crystal; space group; system; theory; remark; result; experimental value
Cr2BaO5; Pmmn, no. 59; +4.5% uniaxial strain along [001]; HISS; -; calculated band gap 3.85 eV; -
hexagonal Mn3Ge; -; -0.75% uniaxial strain along [0001]; r²SCAN; -; total magnetic moment per atom 2.59 μB/atom; unstrained Mn3Ge (D0_22, I4/mmm): saturation moment per atom = 0.23 μB (298 K, composition Mn3.4Ge)
CSe2 (carbon diselenide); Cmce, no. 64; (021)-oriented surface; r²SCAN+rVV10; -; γ_surf 0.14 J m-2; -
AlGa2Y5; I4/mcm, no. 140; -; r²SCAN; -; B_0 61 GPa; -
ZnLaPO; P4/nmm, no. 129; (100)-oriented surface, top layer ZnLaPO, then ZnLaPO; r²SCAN; -; isotropic surface stress f (tensile positive) 0.3 N/m; -
ordered Ga0.25Al0.75N; P-43m, no. 215; antisite N on the Ga sublattice (N_Ga); r²SCAN with HSE06 band edges; -; "zero-phonon line energy E_ZPL for capture of an electron by the defect with charge +1 2.42 eV; reorganization energy for electron capture by the q = +1 defect 1.10 eV; mean phonon energy ħω for electron capture at q = +1 54 meV; lower limit of the Huang-Rhys parameter for electron capture at q = +1 20.5; configuration-coordinate crossing-point barrier for electron capture by the +1 charge state 0.39 eV; emission peak energy for radiative electron capture in charge state +1 1.32 eV"; -
MnGeO3; Pbca; -; r²SCAN+U; -; heat of formation -1.99 eV atom⁻¹; -
MnCe2Na3Se6; C2/m, no. 12; -; r²SCAN+rVV10; -; "Ce 5d partial density of states at the Fermi level per eV per Ce atom 0.006; Ce 4f partial density of states at the Fermi level per eV per Ce atom 5.56; Mn 3d partial density of states at the Fermi level per eV per Mn atom 0.004; Se 4p partial density of states at the Fermi level per eV per Se atom 0.005"; -
V2MnTe4; Fd-3m, no. 227; -; r²SCAN+rVV10; -; "saturation magnetization 0.56 T; spin polarization at E_F 100 %"; -
I-42d AgGaSe2(110) on I-42d CdSiAs2(110); -; -; r²SCAN+rVV10 with HSE06 band edges; not checked against measurements; "valence band offset of AgGaSe2 with respect to CdSiAs2 -0.46 eV; conduction band offset of AgGaSe2 with respect to CdSiAs2 -0.53 eV"; -
MgB7 (magnesium heptaboride); C2/m, no. 12; B-site O (O_B) (site 1 of 5), 1 in 56; TM; doubtful: the moment doesn't fit the electron count, so bands are partly filled on this k-mesh; "net magnetic moment of the simulation cell (spin only) 0.883 Bohr magnetons; largest atomic spin magnetic moment 0.097 Bohr magnetons"; -
Ga3Zn5Y2; P-4m2, no. 115; -; r²SCAN; -; "electric field gradient V_zz at Y 4.40 ×10²¹ V/m²; η of the EFG at Y 0.22"; -
CuCeKTe4; P4/nmm, no. 129; -; r²SCAN+rVV10; -; DOS(E_F) 0.33 per eV per atom; -
NiCr7O12; R3c; -; r²SCAN+U; -; atomic volume 9.7 Å3/atom; -
Au4ZrMg; Cmmm, no. 65; -; r²SCAN; -; "bare Drude plasma energy 4.38 eV; lowest unscreened intraband plasma energy over electric-field directions 4.01 eV; position of the lowest plasmon resonance 11.50 eV; solar-weighted absorptance of an optically thick sample 49 %; fraction of daylight transmitted by a 10-nm-thick film 22 %; hyperbolic spectral bandwidth Δ(ħω) 0.00 eV"; -
Mo4Cr2Nb3; P-3m1, no. 164; -; PBEsol; -; heat of formation 0.02 eV atom⁻¹; -